Simulation summary

Compound, Symmetry, System, Functional, Result
Cu2InGaO4, #164, -, r2SCAN, valence-band hole effective mass within the ab plane 2.4 m₀; effective hole mass along the crystallographic c axis 9.4 m₀
Y3SnN, Pm-3m, -, r2SCAN, N 2p PDOS per atom integrated over occupied states 4.1; occupied N 2p band center relative to the Fermi level -4.23 eV
RaFe2Se4, #87, at a temperature of 600 K, r2SCAN+rVV10, v_median of heat carriers along the axis of smallest κ 1.5 km/s; median lifetime of phonons carrying heat along the worst-conducting direction 4.7 ps
perovskite SrTaO2N, #140, -, r2SCAN, shear modulus of elasticity 133 GPa; Young modulus 325 GPa; Poisson ratio (ν) 0.22; D_calc 8.07 g cm⁻³; bulk modulus (K) 193 GPa; elastic anisotropy index Aᵁ 0.12